Simulation summary

tetragonal Sc4RhCo3 (P4/mmm); DFT-PBEsol; cell volume (8 atoms): 119.6 Å³; volume per atom: 14.95 Å³